First-principles data

hafnium pentatelluride (HfTe5) (space group Cmcm) | r2SCAN+rVV10 | formation energy relative to the convex hull: 0.0 meV atom⁻¹ | E_coh: 3.70 eV atom⁻¹ | N(EF): 0.04 per eV per atom | bare electronic specific heat coefficient γ: 0.48 mJ/(mol K²) | mass per unit volume: 6.72 g cm⁻³ | formation enthalpy with spin-orbit coupling: -0.497 eV atom⁻¹ [measured: density 6.858 g/cm³ (X-ray lattice constants)]
Ce3Mn2N6 (space group I4/mmm) | DFT (r2SCAN) | formation energy relative to the convex hull: 0.0 meV atom⁻¹ | E_coh: 5.61 eV atom⁻¹ | N(EF): 0.18 per eV per atom | bare electronic specific heat coefficient γ: 4.6 mJ/(mol K²) | mass per unit volume: 7.49 g cm⁻³
Hf6RuIn2 (space group P-62m) | DFT (r2SCAN) | formation energy relative to the convex hull: 48 meV atom⁻¹ | E_coh: 5.77 eV atom⁻¹ | N(EF): 1.00 per eV per atom | bare electronic specific heat coefficient γ: 21.24 mJ/(mol K²) | mass per unit volume: 12.18 g cm⁻³ | formation enthalpy with spin-orbit coupling: -0.305 eV atom⁻¹
Sc2CoCuC (space group P4/mmm) | DFT (r2SCAN) | formation energy relative to the convex hull: 55 meV atom⁻¹ | E_coh: 5.23 eV atom⁻¹ | N(EF): 0.30 per eV per atom | bare electronic specific heat coefficient γ: 3.55 mJ/(mol K²) | mass per unit volume: 5.09 g cm⁻³
Sr3Ir7Zn2 (space group R-3m) | DFT (r2SCAN) | formation energy relative to the convex hull: 0.0 meV atom⁻¹ | E_coh: 5.21 eV atom⁻¹ | N(EF): 0.65 per eV per atom | bare electronic specific heat coefficient γ: 18.2 mJ/(mol K²) | mass per unit volume: 13.24 g cm⁻³ | formation enthalpy with spin-orbit coupling: -0.362 eV atom⁻¹
Sc4NIBr4 (space group C2/m) | r2SCAN+rVV10 | formation energy relative to the convex hull: 23 meV atom⁻¹ | E_coh: 4.61 eV atom⁻¹ | N(EF): 0.10 per eV per atom | bare electronic specific heat coefficient γ: 2.4 mJ/(mol K²) | mass per unit volume: 4.64 g cm⁻³ | formation enthalpy with spin-orbit coupling: -1.699 eV atom⁻¹
Mg3Pt2In (space group Fd-3m) | DFT (r2SCAN) | formation energy relative to the convex hull: 37 meV atom⁻¹ | E_coh: 3.84 eV atom⁻¹ | N(EF): 0.40 per eV per atom | bare electronic specific heat coefficient γ: 5.70 mJ/(mol K²) | mass per unit volume: 8.46 g cm⁻³ | formation enthalpy with spin-orbit coupling: -0.668 eV atom⁻¹
YZn2Ga (space group P63/mmc) | DFT (r2SCAN) | formation energy relative to the convex hull: 108 meV atom⁻¹ | E_coh: 2.91 eV atom⁻¹ | N(EF): 0.15 per eV per atom | bare electronic specific heat coefficient γ: 1.40 mJ/(mol K²) | mass per unit volume: 6.50 g cm⁻³
Ti2MoTc3 (space group P4/mmm) | DFT (r2SCAN) | formation energy relative to the convex hull: 20 meV atom⁻¹ | E_coh: 6.07 eV atom⁻¹ | N(EF): 0.66 per eV per atom | bare electronic specific heat coefficient γ: 9.42 mJ/(mol K²) | mass per unit volume: 9.05 g cm⁻³
CaPd5Si2 (space group Immm) | DFT (r2SCAN) | formation energy relative to the convex hull: 28 meV atom⁻¹ | E_coh: 4.73 eV atom⁻¹ | N(EF): 0.37 per eV per atom | bare electronic specific heat coefficient γ: 6.96 mJ/(mol K²) | mass per unit volume: 7.86 g cm⁻³
MgPtIn (space group F-43m) | DFT (r2SCAN) | formation energy relative to the convex hull: 13 meV atom⁻¹ | E_coh: 3.94 eV atom⁻¹ | N(EF): 0.43 per eV per atom | bare electronic specific heat coefficient γ: 3.03 mJ/(mol K²) | mass per unit volume: 8.79 g cm⁻³ | formation enthalpy with spin-orbit coupling: -0.657 eV atom⁻¹
Ca3Zn2Al4 (space group C2/m) | DFT (r2SCAN) | formation energy relative to the convex hull: 28 meV atom⁻¹ | E_coh: 2.94 eV atom⁻¹ | N(EF): 0.33 per eV per atom | bare electronic specific heat coefficient γ: 7.02 mJ/(mol K²) | mass per unit volume: 3.01 g cm⁻³